Q: What does PET-OMat-S (machine-learned potential) give for CSi4 (No. 160)?
A: The cell volume V (hexagonal axes) is 481.8 Å³ and the number of formula units Z is 6.